Calculations on interstitial O in Bi3(TeO6)(BO3) (P63) with r2SCAN with HSE06 band edges yield a (2+/+) defect level above the top of the valence band of 0.73 eV, a (2+/+) defect level below the bottom of the conduction band of 3.30 eV, a (+/0) defect level above the top of the valence band of 0.73 eV, a (+/0) defect level below the bottom of the conduction band of 3.30 eV, a (0/2-) defect level above the top of the valence band of 1.74 eV and a (0/2-) defect level below the bottom of the conduction band of 2.29 eV.

Calculations on Ba2LuOsO6 (Fm-3m) with r2SCAN yield an Os spin moment magnitude (with SOC) of 1.28 μB.

Calculations on LaMnInS3 (P21/m, monoclinic) with r2SCAN+rVV10 shifted to the HSE06 gap yield a refractive index at 589 nm for light polarized at 11° to a of 2.91, a refractive index n along [010] at λ = 589 nm of 2.92 and a n at 589 nm along the indicatrix axis 21° from the crystallographic c axis of 3.03.

With r2SCAN, we obtain for Ta5Nb (Cmmm) a bulk resistivity times mean free path along the axis where the product is largest of 5.51 ×10⁻¹⁶ Ω m².